Ni2BC [Amm2], 1 + 1 superlattice / DFT (r2SCAN) / mean separation ⟨d⟩ between carbon and its 2 closest neighbors: 1.579 Å